compound, symmetry, functional, remark, result
AgZn₂AlSe₄, I4̄2m, r2SCAN+rVV10, -, cell volume V (16 atoms) 373.4 Å³
K₂PdSe₁₀, Pbam, revPBE, it relaxed far from the starting structure, unit cell volume (52 atoms) 2152 Å³; volume per atom 41.38 Å³
Ho2IrCu, P21/m, DFT (r2SCAN), -, unit-cell volume (8 atoms) 166.1 Å³
MgFe₂O₄, Fd3̄m, MACE-MPA-0 (machine-learned potential), not the ground state, cell volume 636.8 Å³; number of formula units Z 8
SiB2O5, Pbam, DFT (r2SCAN), -, volume of the conventional unit cell (Z = 2) 121.4 Å³
chalcopyrite CuGaSe₂, -, PET-MAD-S 1.6 (machine-learned potential), -, unit-cell volume (16 atoms) 350.1 Å³; volume per atom 21.88 Å³
CSiO₄, P3̄m1, SevenNet-l3i5 (machine-learned potential), -, conventional cell volume 169.2 Å³; number of formula units Z 2; volume per atom 14.10 Å³
Cr7Ge, Pm-3, DFT (PBEsol), -, volume of the unit cell 91.97 Å³; number of atoms in the cell 8
Au₃Pd₃In₂Sn, P3m1, SevenNet-0 (machine-learned potential), -, unit cell volume (9 atoms) 178.1 Å³
wurtzite HgS, P63mc, optB88-vdW, -, unit cell volume 108.0 Å³; number of formula units Z 2; volume per atom 27.01 Å³
Li₂CdGeS₄, Pmn2₁, RPBE, -, unit cell volume 365.4 Å³; number of formula units Z 2; volume per atom 22.84 Å³
C2H6IP, Pbca, r2SCAN+D3(BJ), -, cell volume V (Z = 8) 1081 Å³; volume per atom 13.51 Å³
Ti2NbMoC4, R3m, optB88-vdW, -, cell volume (hexagonal axes) 252.3 Å³; number of formula units Z 3
Hg₂SSe, Pmn2₁, Stillinger-Weber (force field), -, volume of the conventional unit cell 212.5 Å³; number of formula units Z 2
HfNbC₂, P6̄m2, DFT (PBE), -, unit cell volume (8 atoms) 97.78 Å³
Pb₅S₄Te, I4/m, DFT (PBEsol), -, unit cell volume (20 atoms) 544.4 Å³; volume per atom 27.22 Å³
Ca2PO3N, Pnma, DFT (r2SCAN), -, unit-cell volume 345.2 Å³; number of formula units Z 4; volume per atom 12.33 Å³
Ag₃GeTe₄, Pm3̄m, r2SCAN+rVV10, -, unit cell volume 196.4 Å³; number of formula units Z 1
LiNpSb₂, P4/nmm, DFT (r2SCAN), -, unit cell volume (8 atoms) 203.3 Å³
chalcopyrite AgGaS₂, -, PET-OMAD-S (machine-learned potential), -, conventional cell volume 335.3 Å³; number of atoms in the cell 16
MnCo₂Ga₃, P4/mmm, PET-OMat-S (machine-learned potential), -, volume of the conventional unit cell 74.78 Å³; number of formula units Z 1
Mg2La3In4, C2/m, DFT (PBEsol), -, unit-cell volume (Z = 2) 493.6 Å³; volume per atom 27.42 Å³
NiCuSb₂, Pnnm, DFT (r2SCAN), -, unit cell volume (8 atoms) 145.3 Å³
MoCu₅, Cmmm, EAM (force field), doubtful: it relaxed to a cell whose proportions differ from the given one's by over 8%, volume of the unit cell (12 atoms) 160.6 Å³